GGA-PBEsol gives cubic Lu3Au3Sb4 (No. 220) a unit cell volume of 913.2 Å³, a number of atoms in the cell of 40 and a volume per atom of 22.83 Å³.
r²SCAN predicts that Y2ZnGe (P21/m) has a unit cell volume of 186.5 Å³, a number of atoms in the cell of 8 and a volume per atom of 23.31 Å³.